Simulation summary

Q: What does r2SCAN+rVV10 give for Bi2 Co1 Ho6 (space group P-62m, #189) (remark: metallic, and in good metals electrons carry most of the heat)?
A: The bulk-to-shear modulus ratio is 2.10, the longitudinal elastic wave velocity (v_l) is 3.21 km/s, the transverse acoustic velocity is 1.73 km/s, the average speed of sound is 1.93 km/s, the characteristic Debye temperature Θ is 192 K and the κ_min is 0.42 W/(m K).

Task: estimate the r2SCAN+rVV10 result for a C13H14Cl2N2Zn(100) slab (space group P2_1/m, #11) (Cl (out of C2Cl) termination above Cl, ZnH2, 2 H, C2H2, N2H2, 2 C (out of C2Cl) and 2 H).
Answer: energy of occupied surface states above the valence band maximum 0.91 eV and directionally averaged tensile surface stress 0.0 N/m

Q: What does r²SCAN give for Fe4 Ir1 Ti5 (space group P4/mmm, #123)?
A: The saturation magnetization is 0.17 T and the Fermi-level spin polarization is 7 %.

Q: What does r²SCAN give for Hf3IrSi3 (space group C2/m)?
A: The interband imaginary permittivity ε″ at 0.5 eV is 50, the interband imaginary permittivity ε″ at 0.75 eV is 39, the interband imaginary permittivity ε″ at 1 eV is 32, the interband imaginary permittivity ε″ at 1.25 eV is 25, the interband imaginary permittivity ε″ at 1.5 eV is 22 and the interband imaginary permittivity ε″ at 2 eV is 18.

Task: estimate the r²SCAN result for Au7Ga3Sn (space group C2/m).
Answer: interband imaginary permittivity ε″ at 3 eV 11 and interband imaginary permittivity ε″ at 5 eV 5.2

Q: What does AMSET without the carriers' screening of phonons (r2SCAN's bands fitted to HSE06's, with spin-orbit coupling) give for Cu2InAlSe2S2 (space group C2)?
A: The Fröhlich scattering fraction for electrons in the impurity-free crystal at 900 K is 93 %, the ratio of the maximum n-type power factor along the best axis to the worst-axis power factor at the same carrier concentration (AMSET, 900 K) is 1.1, the AMSET power factor at 900 K and optimal electron doping along the most favourable axis is 7.4 μW/(cm K²), the n-type electrical conductivity from AMSET at a carrier density of 10¹⁹ cm⁻³ and T = 900 K is 111 S/cm and the electron mobility at n = 10¹⁹ cm⁻³ and 900 K (AMSET) is 69 cm² V⁻¹ s⁻¹.

Q: What does r2SCAN+rVV10 give for a-SiO2-Al2O3-ZrO2 (molar ratio 59.4:14.3:26.3) (remark: a learned potential made the glass)?
A: The specific heat capacity in the harmonic approximation at 500 K is 0.809 J g⁻¹ K⁻¹ and the specific heat capacity in the harmonic approximation at 600 K is 0.855 J g⁻¹ K⁻¹.

Q: What does r²SCAN give for Cu1 La1 Mg4 (space group P-62m, #189)?
A: The electron-phonon interaction constant λ_el-ph is 0.35, the relative contribution of the three lowest phonon branches to λ is 21 %, the superconducting T_c is 0.00 K, the anisotropic T_c is 0.00 K, the renormalized Sommerfeld coefficient γ_0(1 + λ_ep) is 12 mJ/(K² mol of formula units) and the spin-summed density of states at the Fermi energy is 0.62 per eV per atom.

Q: What does r²SCAN give for Ag3 Mg2 O6 Sb1 (space group P3_112, #151)?
A: The bandgap pressure coefficient α_P is 17.0 meV/GPa, the calculated change in band gap per unit volumetric strain is -1.98 eV, the calculated V(∂E_g^dir/∂V) is -2.20 eV and the bulk modulus of elasticity is 117 GPa.

Task: estimate the HSE result for Cd1 Hg4 Se4 Te1 (space group I-4m2, #119).
Answer: calculated band gap including spin-orbit coupling 0.00 eV

Task: estimate the r²SCAN result for Mg3 Ni6 Si5 (space group Pmmn, #59).
Answer: average partial charge on magnesium by Bader partitioning 1.64 e, average partial charge on nickel by Bader partitioning -0.66 e and average partial charge on silicon by Bader partitioning -0.20 e

Q: What does GGA-PBEsol give for Al1 B2 Er1 O6 (space group R-3, #148)?
A: The calculated energy band gap is 0.65 eV.